Simulation summary

Calculations on Mg8IrBi2 [C2/m] with r²SCAN yield an interband imaginary permittivity ε″ at 0.5 eV of 28, an interband imaginary permittivity ε″ at 0.75 eV of 16, an interband imaginary permittivity ε″ at 1 eV of 21, an interband imaginary permittivity ε″ at 1.25 eV of 31, an interband imaginary permittivity ε″ at 1.5 eV of 28 and an interband imaginary permittivity ε″ at 2 eV of 26.

With r²SCAN, we obtain for LaFe2C2 [Fddd] an interband imaginary permittivity ε″ at 3 eV of 12 and an interband imaginary permittivity ε″ at 5 eV of 9.3.

With r²SCAN, we obtain for Ti2MnGe2 [P4/mbm] an interband imaginary permittivity ε″ at 0.5 eV of 42, an interband imaginary permittivity ε″ at 0.75 eV of 32, an interband imaginary permittivity ε″ at 1 eV of 32, an interband imaginary permittivity ε″ at 1.25 eV of 31, an interband imaginary permittivity ε″ at 1.5 eV of 24 and an interband imaginary permittivity ε″ at 2 eV of 18.

With r²SCAN, we obtain for Ag4Au2Sn3 [C2/m] an interband imaginary permittivity ε″ at 3 eV of 11 and an interband imaginary permittivity ε″ at 5 eV of 4.1.

Calculations on SrAuGe [P-6m2] with r²SCAN yield an interband imaginary permittivity ε″ at 3 eV of 3.0 and an interband imaginary permittivity ε″ at 5 eV of 6.3.

With r²SCAN, we obtain for Ni3Rh2 [I4/mmm] an interband imaginary permittivity ε″ at 3 eV of 13 and an interband imaginary permittivity ε″ at 5 eV of 4.7.

With r²SCAN, we obtain for Sr2CuAu2 [C2/m] an interband imaginary permittivity ε″ at 0.5 eV of 64, an interband imaginary permittivity ε″ at 0.75 eV of 41, an interband imaginary permittivity ε″ at 1 eV of 24, an interband imaginary permittivity ε″ at 1.25 eV of 18, an interband imaginary permittivity ε″ at 1.5 eV of 15 and an interband imaginary permittivity ε″ at 2 eV of 9.9.

With r²SCAN, we obtain for Sc4Ir2Zn [R-3m] an interband imaginary permittivity ε″ at 0.5 eV of 39, an interband imaginary permittivity ε″ at 0.75 eV of 29, an interband imaginary permittivity ε″ at 1 eV of 21, an interband imaginary permittivity ε″ at 1.25 eV of 20, an interband imaginary permittivity ε″ at 1.5 eV of 17 and an interband imaginary permittivity ε″ at 2 eV of 15.